Simulation summary

At the r2SCAN level, the (001) surface plane of GeTiY [I4/mmm, #139] (terminated by Y over Ge) shows an electron work function of 2.36 eV.
According to r2SCAN, the (11-20) surface plane of In3PdPt2Sc3 [P-62m, #189] (terminated by In over 2 Sc) has an electron work function of 3.69 eV.
At the r2SCAN level, the (101) surface plane of Al2FeNiRh4 [P4/mmm, #123] (terminated by half a layer of Rh over FeNi) shows an electron work function of 4.31 eV.
At the r2SCAN level, the (001) surface plane of C3Ta5Ti [C2/m, #12] (terminated by half a layer of C over Ti) shows an electron work function of 4.54 eV.
According to r2SCAN, the (10-10) surface plane of C3GaTa4 [P63/mmc, #194] has an electron work function of 3.74 eV.
At the HISS level, the (100) surface plane of Ga2HfTi2 [P4/mbm, #127] (d_slab = 7.2 Å) shows an electron work function of 4.08 eV.
According to r2SCAN, the (10-11) surface plane of Al4Li9Sn5 [P-3m1, #164] (terminated by half a layer of Sn over Li) has an electron work function of 3.88 eV.
According to r2SCAN, the (100) surface of YRuSi [P4/nmm] (10.4 Å film) has an electron work function of 3.66 eV.